First-principles data

At the DFT (PBEsol) level, Li3Sc2V2C [R-3m] shows a unit cell volume (hexagonal axes) of 414.5 Å³, a number of formula units Z of 3 and a volume per atom of 17.27 Å³. At the DFT (PBEsol) level, W2C [I4/mcm] shows a unit cell volume of 141.0 Å³ and a number of formula units Z of 4. According to vdW-DF3-opt1, Ta [Im-3m] has a unit cell volume of 35.37 Å³ and a number of atoms in the cell of 2. At the r²SCAN+rVV10 level, Rb2AgBSe4 [P-1] shows a unit cell volume (Z = 2) of 477.8 Å³. According to hybrid DFT (HSE06), Nb4Cu [C2/m] has a unit cell volume of 169.3 Å³, a number of formula units Z of 2 and a volume per atom of 16.93 Å³. At the DFT (PBE) level, BCN [R3m] shows a unit cell volume (hexagonal axes, Z = 18) of 656.1 Å³. At the PET-OMat-S (machine-learned potential) level, IrPdGeSi [Pmn21] shows a unit cell volume of 124.2 Å³, a number of formula units Z of 2 and a volume per atom of 15.53 Å³. According to DFT (PBE), Ba2ZrNbO6 [P4/mmm] has a unit cell volume of 146.0 Å³, a number of formula units Z of 1 and a volume per atom of 14.60 Å³.